DFT results

Calculations on GaAl3InPAs4 (Cm, #8) with PET-OMAD-S (machine-learned potential) yield a bulk elastic modulus of 66 GPa.

With LDA, we obtain for antiperovskite CuCo3N (remark: doubtful) a bulk elastic modulus of 250 GPa.